Simulation summary

We ran DFT-LDA on Al<sub>5</sub>Sb<sub>4</sub>As [#166] and found that its volume of the conventional unit cell (hexagonal axes) is 655.1 Å³ and its number of formula units Z is 3.
We ran r2SCAN meta-GGA on CaBa<sub>4</sub>Se<sub>5</sub> [#166] and found that its unit cell volume (hexagonal axes) is 1034 Å³ and its number of atoms in the cell is 30.
When WGeO4 [P2/c] is calculated with r2SCAN meta-GGA, the unit-cell volume (12 atoms) is 167.6 Å³ and the volume per atom is 13.97 Å³.
We ran r²SCAN+U+rVV10 on CuNaKBr<sub>4</sub> [#11] and found that its cell volume (Z = 2) is 398.6 Å³ and its volume per atom is 28.47 Å³.
When CuRbTe [#129] is calculated with r²SCAN+rVV10, the unit-cell volume is 172.2 Å³ and the number of formula units Z is 2.
We ran DFT-LDA on AlGa3S4 [C2] and found that its unit cell volume is 320.9 Å³ and its number of atoms in the cell is 16.
We ran r2SCAN meta-GGA on PuAs [#225] and found that its unit cell volume is 205.9 Å³ and its number of formula units Z is 4.
We ran r²SCAN+D4 on Pt<sub>2</sub>COCl<sub>4</sub> [#2] and found that its unit-cell volume (Z = 2) is 363.4 Å³.
When AlGa<sub>2</sub>InS<sub>6</sub> [#146] is calculated with MACE-MPA-0 (machine-learned potential), the conventional cell volume (hexagonal axes) is 581.6 Å³ and the number of formula units Z is 3.
When rutile (TiO<sub>2</sub>) is calculated with r2SCAN meta-GGA, the unit cell volume is 62.40 Å³ and the number of formula units Z is 2.
When VNa<sub>2</sub>O<sub>3</sub>F [#62] is calculated with PBE+U, the volume of the unit cell (28 atoms) is 415.5 Å³.
When Ge3Si [P-6m2] is calculated with DFT-LDA, the unit cell volume is 169.4 Å³ and the number of formula units Z is 2.